First-principles data

We ran r2SCAN meta-GGA on Ti₄MoC₄N [R3̄m] and found that its electrons per atom (filled shells, N 2p) is 4.2 and its band centre from the Fermi level (filled shells, N 2p) is -5.08 eV.
When CsLiTe₂ [I4̄2d] is calculated with r2SCAN+rVV10, the cohesive energy is 2.80 eV/atom, the density is 4.06 g/cm³ and the formation energy with spin-orbit coupling is -0.942 eV/atom.
When RbNaMnCl6 [P312] is calculated with r2SCAN+U+rVV10, the energy above hull is 81 meV/atom and the density is 2.37 g/cm³.
When Ca4PtAg [C2/c] (+0.8% biaxial strain in the (001) plane) is calculated with vdW-DF, the density of states within about 0.4 eV of the Fermi level is 0.638 states/eV per atom.
We ran HSE06 hybrid DFT on TaMnSe₅ [P2₁/m] (+1.5% strain applied along the [010] axis) (remark: not the ground state) and found that its density of states within about 0.4 eV of the Fermi level is 0.172 states/eV per atom, its spin polarisation near the Fermi level is 69.03 % and its largest spin moment on one atom is 4.092 μB.
When SrLaNiTaO₆ [Cm] is calculated with r2SCAN+U, the electrons per atom (filled shells, La 5d) is 1.1, the band centre from the valence band top (filled shells, La 5d) is -3.39 eV, the electrons per atom (filled shells, La 4f) is 0.2, the band centre from the valence band top (filled shells, La 4f) is -2.41 eV, the electrons per atom (filled shells, Ni 3d) is 8.2 and the band centre from the valence band top (filled shells, Ni 3d) is -2.73 eV.
We ran r2SCAN meta-GGA on Y2Rh2Ag [P4/mbm] (remark: metallic, and in good metals electrons carry most of the heat) and found that its bulk over shear modulus is 3.44, its longitudinal sound speed is 4.28 km/s, its transverse sound speed is 1.96 km/s, its mean sound speed is 2.21 km/s, its Debye temperature is 241 K and its minimum lattice thermal conductivity is 0.61 W/(m K).
When C₅H₄N₂O₃Te₂ [P1̄] is calculated with rVV10 (remark: doubtful: the cell isn't fully relaxed; without LO-TO splitting), the highest zone-center phonon is 3503 cm-1.
We ran r2SCAN meta-GGA on CsPrMo₂O₈ [Pccm] and found that its electron Frohlich coupling is 7.30 and its mean longitudinal polar phonon is 37 meV.
When Ca₃SeF₄ [R3̄m] is calculated with r2SCAN meta-GGA, the magnetic moment is 0.00 μB/atom.
We ran HSE06 hybrid DFT on MgMnInS₄ [Imma] and found that its calculated gap of one spin is 2.49 eV.
We ran r2SCAN meta-GGA on Pa₃Be₂Si₄ [C2/m] and found that its nearest neighbours (Be–Si) is 2.16 Å, its nearest neighbours (Pa–Be) is 2.98 Å and its nearest neighbours (Pa–Si) is 2.98 Å.